With PBE+D3(BJ), we obtain for HfS4Sn [P2/m] a unit cell volume of 133.2 Å³ and a number of formula units Z of 1.
Calculations on F8H2Mn5 [P42/mnm] with r2SCAN+U yield a unit cell volume of 380.4 Å³ and a number of atoms in the cell of 30.
Calculations on AgGaZn2 [R3m] with r²SCAN yield a unit cell volume (hexagonal axes, Z = 3) of 190.0 Å³ and a volume per atom of 15.83 Å³.
With GGA-PBE, we obtain for La3Te4 [I-43d] a unit cell volume of 909.7 Å³ and a number of formula units Z of 4.
With GGA-PBEsol, we obtain for K3NbO2SSe [Cm] a unit cell volume (Z = 2) of 444.4 Å³ and a volume per atom of 27.78 Å³.
With LDA, we obtain for ε-FeSi-type NiSi a unit cell volume of 87.39 Å³, a number of atoms in the cell of 8 and a volume per atom of 10.92 Å³.
Calculations on BaCaMg2 [C2/m] with SevenNet-0 (machine-learned potential) yield a unit cell volume of 290.8 Å³ and a number of formula units Z of 2.
With r²SCAN, we obtain for YPtAl2 [Cmcm] a unit cell volume (Z = 4) of 304.0 Å³.